DFT results

compound, symmetry, system, functional, remark, result
AlCa3N3, P21/c, CB electrons, HSE06 with spin–orbit coupling, -, (PF/τ)_max (300 K) 7.7 ×10¹⁰ W/(m K² s); (PF/τ)_max (900 K) 20 ×10¹⁰ W/(m K² s)
SnNiTh, F-43m, mobile holes (h⁺), r²SCAN with spin–orbit coupling, "The undoped crystal's own electrons and holes change the coefficient by 10 μV/K or more up to 10¹⁹ per cm³ at 300 K, up to 10²⁰ at 600 K and up to 10²⁰ at 900 K, and the second set's often at heavier doping and lower temperature too. Those values, of which some even have their sign reversed, hang on the gap, and on giving electrons and holes the same relaxation time. HSE06 gives these bands a gap of 0.20 eV", (S²σ/τ)_max at T = 300 K subject to abs(S) ≥ 100 μV/K 15 ×10¹⁰ W/(m K² s)
Sn2GeF8, C2/m, CB electrons, HSE06 with spin–orbit coupling, -, (PF/τ)_max (300 K) 26 ×10¹⁰ W/(m K² s); (PF/τ)_max (600 K) 56 ×10¹⁰ W/(m K² s); (PF/τ)_max (900 K) 72 ×10¹⁰ W/(m K² s)
La2O4, C2/m, mobile holes (h⁺), r²SCAN with spin–orbit coupling, -, (PF/τ)_max (300 K) 20 ×10¹⁰ W/(m K² s); (PF/τ)_max (600 K) 28 ×10¹⁰ W/(m K² s); (PF/τ)_max (900 K) 30 ×10¹⁰ W/(m K² s)
Sr(N3)2, Fddd, electrons, r²SCAN with spin–orbit coupling, -, (PF/τ)_max (300 K) 4.7 ×10¹⁰ W/(m K² s); (PF/τ)_max (600 K) 12 ×10¹⁰ W/(m K² s); (PF/τ)_max (900 K) 20 ×10¹⁰ W/(m K² s)
lanthanum pentaphosphide, P21/m, CB electrons, r²SCAN with spin–orbit coupling, "The undoped crystal's own electrons and holes change the coefficient by 10 μV/K or more up to 10¹⁸ per cm³ at 300 K, up to 10¹⁹ at 600 K and up to 10²⁰ at 900 K, and the second set's often at heavier doping and lower temperature too. Those values hang on the gap, and on giving electrons and holes the same relaxation time. r2SCAN usually makes a gap too narrow. HSE06 gives these bands a gap of 0.61 eV", (PF/τ)_max (300 K) 9.4 ×10¹⁰ W/(m K² s); (PF/τ)_max (600 K) 22 ×10¹⁰ W/(m K² s); (PF/τ)_max (900 K) 32 ×10¹⁰ W/(m K² s)
ZnSr2SbP, P21/m, CB electrons, r²SCAN with spin–orbit coupling, "The undoped crystal's own electrons and holes change the coefficient by 10 μV/K or more up to 10¹⁸ per cm³ at 600 K and up to 10¹⁹ at 900 K, and the second set's often at heavier doping and lower temperature too. Those values, of which some even have their sign reversed, hang on the gap, and on giving electrons and holes the same relaxation time. r2SCAN usually makes a gap too narrow. HSE06 gives these bands a gap of 0.97 eV", (PF/τ)_max (300 K) 13 ×10¹⁰ W/(m K² s); (PF/τ)_max (600 K) 28 ×10¹⁰ W/(m K² s); (PF/τ)_max (900 K) 40 ×10¹⁰ W/(m K² s)
Ba3(BO3)(PO4), P63mc, electrons, HSE06 with spin–orbit coupling, -, (PF/τ)_max (300 K) 3.5 ×10¹⁰ W/(m K² s); (PF/τ)_max (600 K) 8.2 ×10¹⁰ W/(m K² s); (PF/τ)_max (900 K) 12 ×10¹⁰ W/(m K² s)
CuBa2O2F, R-3m, mobile holes (h⁺), r²SCAN with spin–orbit coupling, "The holes are so heavy that they may hop rather than move in bands, which the calculation assumes", (PF/τ)_max (300 K) 12 ×10¹⁰ W/(m K² s); (PF/τ)_max (600 K) 13 ×10¹⁰ W/(m K² s); (PF/τ)_max (900 K) 12 ×10¹⁰ W/(m K² s)
olivine-type ScLiSiO4, -, CB electrons, HSE06 with spin–orbit coupling, -, (PF/τ)_max (300 K) 8.3 ×10¹⁰ W/(m K² s); (PF/τ)_max (600 K) 22 ×10¹⁰ W/(m K² s); (PF/τ)_max (900 K) 29 ×10¹⁰ W/(m K² s)
barium chromate(VI), Pnma, mobile holes (h⁺), HSE06 with spin–orbit coupling, -, (PF/τ)_max (300 K) 12 ×10¹⁰ W/(m K² s); (PF/τ)_max (600 K) 17 ×10¹⁰ W/(m K² s); (PF/τ)_max (900 K) 18 ×10¹⁰ W/(m K² s)
CdCN3H6I3, Cc, holes, r²SCAN with spin–orbit coupling, -, (PF/τ)_max (300 K) 7.4 ×10¹⁰ W/(m K² s); (PF/τ)_max (600 K) 11 ×10¹⁰ W/(m K² s); (PF/τ)_max (900 K) 11 ×10¹⁰ W/(m K² s)